First-principles data

According to r2SCAN+rVV10, monoclinic Sr2GeP2 [P21/c, No. 14] has a B/G ratio of 1.52, a longitudinal speed of sound of 4.73 km s⁻¹, a shear sound velocity of 2.80 km s⁻¹, an average sound velocity of 3.10 km s⁻¹, a Debye temperature of 313 K and a minimum lattice contribution to the thermal conductivity of 0.66 W/(m·K).
At the DFT-r2SCAN level, orthorhombic In3Ni5 [Cmmm, No. 65] (remark: metallic, and in good metals electrons carry most of the heat) shows a B/G ratio of 3.37, a longitudinal speed of sound of 4.69 km s⁻¹, a shear sound velocity of 2.16 km s⁻¹, an average sound velocity of 2.44 km s⁻¹, a Debye temperature of 301 K and a minimum lattice contribution to the thermal conductivity of 0.87 W/(m·K).
At the DFT-r2SCAN level, tetragonal Nb2B [I4/mcm, No. 140] (remark: metallic, and in good metals electrons carry most of the heat) shows a B/G ratio of 1.47, a longitudinal speed of sound of 7.44 km s⁻¹, a shear sound velocity of 4.45 km s⁻¹, an average sound velocity of 4.92 km s⁻¹, a Debye temperature of 612 K and a minimum lattice contribution to the thermal conductivity of 1.6 W/(m·K).
According to DFT-r2SCAN, triclinic W2CuSmO8 [P-1, No. 2] has a B/G ratio of 2.30, a longitudinal speed of sound of 4.65 km s⁻¹, a shear sound velocity of 2.44 km s⁻¹, an average sound velocity of 2.73 km s⁻¹, a Debye temperature of 346 K and a minimum lattice contribution to the thermal conductivity of 0.96 W/(m·K).
At the DFT-r2SCAN level, rhombohedral Pd4La3 [R-3, No. 148] (remark: metallic, and in good metals electrons carry most of the heat) shows a B/G ratio of 4.71, a longitudinal speed of sound of 3.41 km s⁻¹, a shear sound velocity of 1.39 km s⁻¹, an average sound velocity of 1.57 km s⁻¹, a Debye temperature of 163 K and a minimum lattice contribution to the thermal conductivity of 0.42 W/(m·K).
At the DFT-r2SCAN level, monoclinic Ga2Zn3Sr2 [C2/m, No. 12] (remark: metallic, and in good metals electrons carry most of the heat) shows a B/G ratio of 1.96, a longitudinal speed of sound of 3.80 km s⁻¹, a shear sound velocity of 2.09 km s⁻¹, an average sound velocity of 2.33 km s⁻¹, a Debye temperature of 240 K and a minimum lattice contribution to the thermal conductivity of 0.53 W/(m·K).
According to DFT-r2SCAN, rhombohedral InNi2Ba [R-3m, No. 166] (remark: metallic, and in good metals electrons carry most of the heat) has a B/G ratio of 2.79, a longitudinal speed of sound of 3.68 km s⁻¹, a shear sound velocity of 1.81 km s⁻¹, an average sound velocity of 2.03 km s⁻¹, a Debye temperature of 212 K and a minimum lattice contribution to the thermal conductivity of 0.50 W/(m·K).
At the DFT-r2SCAN level, hexagonal PtRh2Mg3Y3 [P-62m, No. 189] (remark: metallic, and in good metals electrons carry most of the heat) shows a B/G ratio of 2.86, a longitudinal speed of sound of 4.40 km s⁻¹, a shear sound velocity of 2.15 km s⁻¹, an average sound velocity of 2.41 km s⁻¹, a Debye temperature of 261 K and a minimum lattice contribution to the thermal conductivity of 0.64 W/(m·K).
According to DFT-r2SCAN, tetragonal GaCuAg2S4 [I-4, No. 82] (remark: metallic, and in good metals electrons carry most of the heat) has a B/G ratio of 5.47, a longitudinal speed of sound of 4.33 km s⁻¹, a shear sound velocity of 1.66 km s⁻¹, an average sound velocity of 1.88 km s⁻¹, a Debye temperature of 205 K and a minimum lattice contribution to the thermal conductivity of 0.57 W/(m·K).
According to DFT-r2SCAN, rhombohedral Pt6Ba2SiAs [R-3m, No. 166] (remark: metallic, and in good metals electrons carry most of the heat) has a B/G ratio of 3.69, a longitudinal speed of sound of 3.71 km s⁻¹, a shear sound velocity of 1.66 km s⁻¹, an average sound velocity of 1.87 km s⁻¹, a Debye temperature of 201 K and a minimum lattice contribution to the thermal conductivity of 0.51 W/(m·K).
At the DFT-r2SCAN level, monoclinic TlZnSO4Cl [P21/c, No. 14] shows a B/G ratio of 1.78, a longitudinal speed of sound of 2.73 km s⁻¹, a shear sound velocity of 1.55 km s⁻¹, an average sound velocity of 1.72 km s⁻¹, a Debye temperature of 197 K and a minimum lattice contribution to the thermal conductivity of 0.48 W/(m·K).
At the DFT-r2SCAN level, hexagonal Sn2RhSc6 [P-62m, No. 189] (remark: metallic, and in good metals electrons carry most of the heat) shows a B/G ratio of 2.30, a longitudinal speed of sound of 4.98 km s⁻¹, a shear sound velocity of 2.61 km s⁻¹, an average sound velocity of 2.92 km s⁻¹, a Debye temperature of 308 K and a minimum lattice contribution to the thermal conductivity of 0.71 W/(m·K).
At the DFT-r2SCAN level, tetragonal ordered Mg2.5Zn0.5Au2 [P4/mmm, No. 123] (remark: metallic, and in good metals electrons carry most of the heat) shows a B/G ratio of 2.47, a longitudinal speed of sound of 3.73 km s⁻¹, a shear sound velocity of 1.91 km s⁻¹, an average sound velocity of 2.14 km s⁻¹, a Debye temperature of 246 K and a minimum lattice contribution to the thermal conductivity of 0.63 W/(m·K).
At the DFT-r2SCAN level, tetragonal HfRh2Ge [I4/mmm, No. 139] (remark: metallic, and in good metals electrons carry most of the heat) shows a B/G ratio of 3.71, a longitudinal speed of sound of 4.80 km s⁻¹, a shear sound velocity of 2.14 km s⁻¹, an average sound velocity of 2.41 km s⁻¹, a Debye temperature of 289 K and a minimum lattice contribution to the thermal conductivity of 0.82 W/(m·K).
According to r2SCAN+U, triclinic MgV2O10P2 [P1, No. 1] has a B/G ratio of 1.85, a longitudinal speed of sound of 7.44 km s⁻¹, a shear sound velocity of 4.17 km s⁻¹, an average sound velocity of 4.64 km s⁻¹, a Debye temperature of 615 K and a minimum lattice contribution to the thermal conductivity of 1.7 W/(m·K).
According to r2SCAN+rVV10, monoclinic GaCs6Sb3 [P21/m, No. 11] has a B/G ratio of 1.64, a longitudinal speed of sound of 2.40 km s⁻¹, a shear sound velocity of 1.39 km s⁻¹, an average sound velocity of 1.54 km s⁻¹, a Debye temperature of 131 K and a minimum lattice contribution to the thermal conductivity of 0.23 W/(m·K).
According to DFT-r2SCAN, orthorhombic CuLaSrGe3 [Fmmm, No. 69] (remark: metallic, and in good metals electrons carry most of the heat) has a B/G ratio of 1.41, a longitudinal speed of sound of 4.73 km s⁻¹, a shear sound velocity of 2.85 km s⁻¹, an average sound velocity of 3.15 km s⁻¹, a Debye temperature of 329 K and a minimum lattice contribution to the thermal conductivity of 0.72 W/(m·K).
At the DFT-r2SCAN level, orthorhombic Ga4Zn4Sc3 [Immm, No. 71] (remark: metallic, and in good metals electrons carry most of the heat) shows a B/G ratio of 1.74, a longitudinal speed of sound of 5.12 km s⁻¹, a shear sound velocity of 2.92 km s⁻¹, an average sound velocity of 3.24 km s⁻¹, a Debye temperature of 376 K and a minimum lattice contribution to the thermal conductivity of 0.92 W/(m·K).
According to DFT-r2SCAN, MgPd4Au4 [I4/mmm] (remark: metallic, and in good metals electrons carry most of the heat) has a B/G ratio of 3.31, a longitudinal speed of sound of 3.93 km s⁻¹, a shear sound velocity of 1.83 km s⁻¹, an average sound velocity of 2.06 km s⁻¹, a Debye temperature of 242 K and a minimum lattice contribution to the thermal conductivity of 0.66 W/(m·K).
At the DFT-r2SCAN level, MoIrPt [Imm2] (remark: metallic, and in good metals electrons carry most of the heat) shows a B/G ratio of 1.87, a longitudinal speed of sound of 5.46 km s⁻¹, a shear sound velocity of 3.05 km s⁻¹, an average sound velocity of 3.40 km s⁻¹, a Debye temperature of 411 K and a minimum lattice contribution to the thermal conductivity of 1.1 W/(m·K).
According to DFT-r2SCAN, monoclinic Al2GaAu3 [P21/m, No. 11] (remark: metallic, and in good metals electrons carry most of the heat) has a B/G ratio of 2.72, a longitudinal speed of sound of 3.82 km s⁻¹, a shear sound velocity of 1.90 km s⁻¹, an average sound velocity of 2.13 km s⁻¹, a Debye temperature of 245 K and a minimum lattice contribution to the thermal conductivity of 0.63 W/(m·K).
According to DFT-r2SCAN, cubic CuMoHf2 [Fm-3m, No. 225] (remark: metallic, and in good metals electrons carry most of the heat) has a B/G ratio of 2.40, a longitudinal speed of sound of 4.43 km s⁻¹, a shear sound velocity of 2.29 km s⁻¹, an average sound velocity of 2.57 km s⁻¹, a Debye temperature of 295 K and a minimum lattice contribution to the thermal conductivity of 0.75 W/(m·K).
According to r2SCAN+rVV10, monoclinic Ga5AuTe8 [C2, No. 5] has a B/G ratio of 1.79, a longitudinal speed of sound of 3.27 km s⁻¹, a shear sound velocity of 1.85 km s⁻¹, an average sound velocity of 2.06 km s⁻¹, a Debye temperature of 196 K and a minimum lattice contribution to the thermal conductivity of 0.40 W/(m·K).
According to DFT-r2SCAN, orthorhombic AuAg3La2 [Pmm2, No. 25] (remark: metallic, and in good metals electrons carry most of the heat) has a B/G ratio of 3.88, a longitudinal speed of sound of 3.13 km s⁻¹, a shear sound velocity of 1.37 km s⁻¹, an average sound velocity of 1.55 km s⁻¹, a Debye temperature of 158 K and a minimum lattice contribution to the thermal conductivity of 0.39 W/(m·K).
At the r2SCAN+rVV10 level, monoclinic CuF2·2H2O [C2/m, No. 12] shows a B/G ratio of 2.57, a longitudinal speed of sound of 4.84 km s⁻¹, a shear sound velocity of 2.45 km s⁻¹, an average sound velocity of 2.75 km s⁻¹, a Debye temperature of 408 K and a minimum lattice contribution to the thermal conductivity of 1.3 W/(m·K).
According to DFT-r2SCAN, tetragonal IrRu3La2Ge4 [P-4m2, No. 115] (remark: metallic, and in good metals electrons carry most of the heat) has a B/G ratio of 1.76, a longitudinal speed of sound of 4.89 km s⁻¹, a shear sound velocity of 2.78 km s⁻¹, an average sound velocity of 3.09 km s⁻¹, a Debye temperature of 346 K and a minimum lattice contribution to the thermal conductivity of 0.82 W/(m·K).
At the DFT-r2SCAN level, hexagonal AlCa3Na3P4 [P63mc, No. 186] shows a B/G ratio of 1.70, a longitudinal speed of sound of 6.02 km s⁻¹, a shear sound velocity of 3.46 km s⁻¹, an average sound velocity of 3.84 km s⁻¹, a Debye temperature of 401 K and a minimum lattice contribution to the thermal conductivity of 0.88 W/(m·K).
According to r2SCAN+U, monoclinic FeAg2SrF8 [P2/m, No. 10] has a B/G ratio of 2.39, a longitudinal speed of sound of 3.64 km s⁻¹, a shear sound velocity of 1.89 km s⁻¹, an average sound velocity of 2.11 km s⁻¹, a Debye temperature of 259 K and a minimum lattice contribution to the thermal conductivity of 0.70 W/(m·K).
At the DFT-r2SCAN level, YNiPd [Imma] (remark: metallic, and in good metals electrons carry most of the heat) shows a B/G ratio of 2.83, a longitudinal speed of sound of 4.79 km s⁻¹, a shear sound velocity of 2.35 km s⁻¹, an average sound velocity of 2.64 km s⁻¹, a Debye temperature of 306 K and a minimum lattice contribution to the thermal conductivity of 0.80 W/(m·K).
At the DFT-r2SCAN level, tetragonal Co2Mn [I4/mmm, No. 139] (remark: metallic, and in good metals electrons carry most of the heat) shows a B/G ratio of 1.64, a longitudinal speed of sound of 6.32 km s⁻¹, a shear sound velocity of 3.66 km s⁻¹, an average sound velocity of 4.06 km s⁻¹, a Debye temperature of 532 K and a minimum lattice contribution to the thermal conductivity of 1.5 W/(m·K).
According to DFT-r2SCAN, BaSrAuZn [Amm2] (remark: metallic, and in good metals electrons carry most of the heat) has a B/G ratio of 2.70, a longitudinal speed of sound of 2.62 km s⁻¹, a shear sound velocity of 1.31 km s⁻¹, an average sound velocity of 1.47 km s⁻¹, a Debye temperature of 137 K and a minimum lattice contribution to the thermal conductivity of 0.29 W/(m·K).
According to DFT-r2SCAN, orthorhombic Y4SrS6 [Cmcm, No. 63] (remark: metallic, and in good metals electrons carry most of the heat) has a B/G ratio of 1.86, a longitudinal speed of sound of 5.54 km s⁻¹, a shear sound velocity of 3.10 km s⁻¹, an average sound velocity of 3.45 km s⁻¹, a Debye temperature of 359 K and a minimum lattice contribution to the thermal conductivity of 0.80 W/(m·K).